At the PBE level, TaMnB (P-62m) shows a volume of the unit cell (9 atoms) of 99.90 Å³.
At the MACE-MPA-0 (machine-learned potential) level, Cd₄HgTe₅ (cadmium mercury telluride) (Imm2, orthorhombic) shows a volume of the unit cell of 737.2 Å³ and a number of formula units Z of 2.
At the HSEsol level, LaCr₂AlO₆ (lanthanum chromium aluminum oxide) (R3, rhombohedral) (remark: not the ground state) shows a volume of the unit cell (hexagonal axes) of 313.5 Å³, a number of atoms in the cell of 30 and a volume per atom of 10.45 Å³.
At the r2SCAN level, the La-Zn-Al compound LaZnAl (C2/m, monoclinic) shows a volume of the unit cell (Z = 4) of 277.0 Å³.
According to PBE+U, CrLaO₆Se (P3̄1c, trigonal) has a volume of the unit cell (18 atoms) of 232.6 Å³.
According to MS2, rhombohedral lanthanum cobaltite has a volume of the unit cell (hexagonal axes) of 328.5 Å³ and a number of formula units Z of 6.
At the PET-OMat-S (machine-learned potential) level, Sn2SiGe2 (R3m) shows a volume of the unit cell (hexagonal axes) of 837.0 Å³, a number of formula units Z of 6 and a volume per atom of 27.90 Å³.
According to PBEsol, Pb₂SeTe (Cm, monoclinic) has a volume of the unit cell of 740.0 Å³ and a number of formula units Z of 6.
According to PET-MAD-S 1.6 (machine-learned potential), ordered Hf₀.₅Ti₀.₅Si (Amm2, orthorhombic) has a volume of the unit cell (8 atoms) of 127.5 Å³ and a volume per atom of 15.94 Å³.
According to revPBE0, ordered Hg₀.₂₅Zn₀.₇₅S₀.₂₅Te₀.₇₅ (P3m1, trigonal) has a volume of the unit cell of 229.7 Å³ and a number of atoms in the cell of 8.
According to HSE06, magnesium orthovanadate (R3̄m, rhombohedral) has a volume of the unit cell (hexagonal axes, Z = 3) of 426.8 Å³ and a volume per atom of 10.94 Å³.
At the MACE-MPA-0 (machine-learned potential) level, Ru3Ir (Pmm2) shows a volume of the unit cell (4 atoms) of 55.97 Å³ and a volume per atom of 13.99 Å³.
At the r2SCAN+rVV10 level, HKO₃Te (P2₁/c, monoclinic) shows a volume of the unit cell (24 atoms) of 392.9 Å³.
According to r2SCAN+rVV10, Al₂F₈O₂ (P1̄, triclinic) has a volume of the unit cell of 839.5 Å³ and a number of formula units Z of 6.
At the PET-OMAD-S (machine-learned potential) level, Si2CGe (Cm) shows a volume of the unit cell (Z = 4) of 236.9 Å³.
According to PET-OMAD-S (machine-learned potential), B19 PtV has a volume of the unit cell of 55.04 Å³ and a number of atoms in the cell of 4.
At the PBE level, MoZrN₂ (molybdenum zirconium nitride) (P6̄m2, hexagonal) shows a volume of the unit cell (Z = 1) of 44.05 Å³.
According to r2SCAN, La₆Zr₈F₄₇ (lanthanum zirconium fluoride) (C2, monoclinic) has a volume of the unit cell (Z = 2) of 1917 Å³.
According to SG4, KGeSb (R3m) has a volume of the unit cell (hexagonal axes, Z = 3) of 281.7 Å³.
At the PBE level, silver zinc tin sulfide (I4̄2m, tetragonal) shows a volume of the unit cell (Z = 2) of 376.9 Å³ and a volume per atom of 23.55 Å³.
At the PBEsol level, YScGa₂N₄ (yttrium scandium gallium nitride) (P4/mmm, tetragonal) shows a volume of the unit cell (Z = 1) of 91.87 Å³.
At the r2SCAN+D4 level, vacancy-ordered double perovskite cesium tellurium bromide shows a volume of the unit cell (Z = 4) of 1321 Å³ and a volume per atom of 36.70 Å³.
According to MACE-MPA-0 (machine-learned potential), Ta3NbV2N3 (P1) has a volume of the unit cell of 114.2 Å³ and a number of atoms in the cell of 9.
According to PBEsol, InAlO₃ (indium aluminum oxide) (R3̄c, rhombohedral) has a volume of the unit cell (hexagonal axes, 30 atoms) of 298.1 Å³.
At the r2SCAN+D3(BJ)-ATM level, Y₂LuScO₆ (yttrium lutetium scandium oxide) (P2₁/c, monoclinic) shows a volume of the unit cell (20 atoms) of 255.8 Å³ and a volume per atom of 12.79 Å³.
At the r2SCAN level, Ga2NP (P-3m1) shows a volume of the unit cell (Z = 1) of 52.15 Å³.
At the r2SCAN level, Pd2Ni2GeSi (P4mm) shows a volume of the unit cell of 78.20 Å³ and a number of atoms in the cell of 6.
According to r2SCAN, CGaMo₂ MAX phase has a volume of the unit cell (8 atoms) of 105.9 Å³.
According to r2SCAN, the Zr-Ni-Cu compound Zr₄NiCu (I422, tetragonal) has a volume of the unit cell (12 atoms) of 223.7 Å³.
According to LDA, Ag (Fm-3m) has a volume of the unit cell of 64.51 Å³ and a number of atoms in the cell of 4.
According to EAM (force field), the Fe-Pt-Pd compound Fe₂PtPd (I4/mmm, tetragonal) has a volume of the unit cell of 103.9 Å³, a number of formula units Z of 2 and a volume per atom of 12.98 Å³.
At the PBE level, Ti₂Cr₂AlN₃ (titanium chromium aluminum nitride) (P6₃mc, hexagonal) shows a volume of the unit cell (16 atoms) of 173.8 Å³.